Simulation summary

r2SCAN+U gives BiMgFeO5 in P21/c a magnetization M of 0.00 Bohr magnetons per atom.

r2SCAN gives Ti2CuIn in P4/mmm an unscreened Drude plasma energy of 3.98 eV, a minimum Drude plasma frequency over polarization directions of 2.88 eV, a position of the lowest plasmon resonance of 14.12 eV, a total solar absorptance of an opaque surface of 45 %, a light transmittance τ<sub>v</sub> of a 10 nm layer of 24 % and a hyperbolic bandwidth of 0.00 eV.